Simulation summary

DyFeNi4 (P-6m2, hexagonal) was studied in LAK (remark: another spin order may be lower), where its magnetic moment per formula unit equals 9.30 μB.